Simulation summary

[r2SCAN meta-GGA] Dy2LuPbB (P4/mmm), (110) surface: surface formation energy = 1.31 J m⁻²